First-principles data

BGd3Si5 (P-62m) / PBE / volume of the conventional unit cell 162.3 Å³ / number of atoms in the cell 9 / volume per atom 18.03 Å³
InS (P63mc) / SCAN / volume of the conventional unit cell 110.3 Å³ / number of atoms in the cell 4 / volume per atom 27.58 Å³
ordered Ga0.625Al0.375N (P1) / PBEsol / volume of the conventional unit cell (16 atoms) 176.4 Å³
KAu3S2 (C2/m) / PBE / volume of the conventional unit cell (Z = 4) 678.5 Å³
Al3Ni2Y (P6/mmm) / BLYP / volume of the conventional unit cell (6 atoms) 99.02 Å³
C30H36Br2N2O4 (P-1) / r2SCAN+D3(BJ) (remark: doubtful: the cell isn't fully relaxed) / volume of the conventional unit cell 682.3 Å³ / number of formula units Z 1 / volume per atom 9.220 Å³
zinc-blende AsGa / PET-OMat-S (machine-learned potential) / volume of the conventional unit cell (8 atoms) 190.6 Å³
Pd4Ni (I4/mmm) / MACE-MPA-0 (machine-learned potential) / volume of the conventional unit cell (10 atoms) 146.0 Å³
CdHgZn2Se4 (Pm) / Stillinger-Weber (force field) / volume of the conventional unit cell 201.4 Å³ / number of formula units Z 1 / volume per atom 25.17 Å³
KAu (Fm-3m) / PBEsol / volume of the conventional unit cell (8 atoms) 287.8 Å³
Ba3N2Ra3Sb2 (P-6m2) / r2SCAN+rVV10 / volume of the conventional unit cell 340.9 Å³ / number of atoms in the cell 10
AuBrO2Sr2 (R-3m) / PBEsol / volume of the conventional unit cell (hexagonal axes) 408.9 Å³ / number of atoms in the cell 18